Calculated properties

Q: What does r2SCAN with HSE06 band edges give for N_{O} in Zn₂SrO₃ (Immm, orthorhombic) (site 4j at 0.5 0 0.2, in the growth that favours it most)?
A: The formation energy with Fermi level at valence band top (charge +2) is 1.94 eV, the formation energy with Fermi level at valence band top (charge +1) is 1.76 eV, the formation energy with Fermi level at valence band top (charge 0) is 2.41 eV and the formation energy with Fermi level at valence band top (charge -1) is 3.68 eV.

Task: estimate the r2SCAN with HSE06 band edges result for Li_{Be} in BeHgSe₂ (Pna2₁, orthorhombic) (in the growth that favours it most) (remark: further charges may be stable).
Answer: formation energy with Fermi level at valence band top (charge +1) 0.82 eV, formation energy with Fermi level at valence band top (charge 0) 0.78 eV and formation energy with Fermi level at valence band top (charge -1) 1.11 eV